Crystal  Space group  Case  Method  Remark  Result
BaSr4Au2O8  I4/mmm  interstitial H atom (H_i), growth conditions giving the lowest defect formation energy  r²SCAN with HSE06 band edges  -  formation energy with Fermi level at valence band top (charge +1) -0.41 eV; formation energy with Fermi level at valence band top (charge 0) 1.69 eV; formation energy with Fermi level at valence band top (charge -1) 4.25 eV
zinc-blende GaP  -  Ga self-interstitial (Ga_i), growth conditions giving the lowest defect formation energy  r²SCAN with HSE06 band edges  -  formation energy with Fermi level at valence band top (charge +2) 1.88 eV; formation energy with Fermi level at valence band top (charge +1) 2.42 eV; formation energy with Fermi level at valence band top (charge 0) 4.66 eV
Al2TeSe2  I4_1md  F substituting for Se (FSe), growth conditions giving the lowest defect formation energy  r²SCAN+rVV10 with HSE06 band edges  -  formation energy with Fermi level at valence band top (charge +1) -0.07 eV; formation energy with Fermi level at valence band top (charge 0) 2.11 eV; formation energy with Fermi level at valence band top (charge -1) 3.59 eV
ZrSiO4  I4_1/amd  Zr antisite on the Si site (ZrSi), growth conditions giving the lowest defect formation energy  r²SCAN with HSE06 band edges  -  formation energy with Fermi level at valence band top (charge 0) 2.97 eV; formation energy with Fermi level at valence band top (charge -2) 16.50 eV
AgCuAl2Te4  I-4  vacant Te site (VTe), growth conditions giving the lowest defect formation energy  r²SCAN+rVV10 with HSE06 band edges  -  formation energy with Fermi level at valence band top (charge +2) 1.92 eV; formation energy with Fermi level at valence band top (charge +1) 2.71 eV; formation energy with Fermi level at valence band top (charge 0) 2.14 eV; formation energy with Fermi level at valence band top (charge -1) 3.38 eV; formation energy with Fermi level at valence band top (charge -2) 5.02 eV; formation energy with Fermi level at valence band top (charge -3) 7.52 eV
La4Al2O9  P21/c  Zr on La's site, site 4e at 0.47 0.58 0.19, in the growth that favours it most  r²SCAN with HSE06 band edges  -  formation energy with Fermi level at valence band top (charge +1) -3.06 eV; formation energy with Fermi level at valence band top (charge 0) 2.05 eV; formation energy with Fermi level at valence band top (charge -1) 7.50 eV
petedunnite (CaZnSi2O6)  C2/c  Al substituting for Si (AlSi), growth conditions giving the lowest defect formation energy  r²SCAN with HSE06 band edges  -  formation energy with Fermi level at valence band top (charge +2) 1.05 eV; formation energy with Fermi level at valence band top (charge 0) 1.74 eV; formation energy with Fermi level at valence band top (charge -1) 3.46 eV
MgZn2(AsO4)2  P2_1/c  vacant Mg site (VMg), growth conditions giving the lowest defect formation energy  r²SCAN with HSE06 band edges  further charges may be stable  formation energy with Fermi level at valence band top (charge +1) 3.94 eV; formation energy with Fermi level at valence band top (charge 0) 5.03 eV; formation energy with Fermi level at valence band top (charge -1) 6.25 eV; formation energy with Fermi level at valence band top (charge -2) 8.57 eV
ordered In0.5Al0.5N  Pna2_1  Tm substituting for In (TmIn), reservoirs: phases into which the host would decompose  r²SCAN with HSE06 band edges  -  formation energy with Fermi level at valence band top (charge +1) 0.64 eV; formation energy with Fermi level at valence band top (charge 0) 0.71 eV
stannite CuZn2InS4  -  In-site Tb, in the growth limit that most favours this defect  r²SCAN with HSE06 band edges  -  formation energy with Fermi level at valence band top (charge 0) 1.06 eV
chalcopyrite BeSnAs2  -  Sn-site Er, in the growth limit that most favours this defect  r²SCAN with HSE06 band edges  -  formation energy with Fermi level at valence band top (charge +1) 3.15 eV; formation energy with Fermi level at valence band top (charge 0) 2.39 eV; formation energy with Fermi level at valence band top (charge -1) 2.42 eV
GaAl2N3  Cm  Mg substituting for Al (MgAl), 2a (0.39, 0, 0.28), allowed μi giving the lowest defect ΔHf  r²SCAN with HSE06 band edges  further charges may be stable  formation energy with Fermi level at valence band top (charge 0) 2.03 eV; formation energy with Fermi level at valence band top (charge -1) 2.88 eV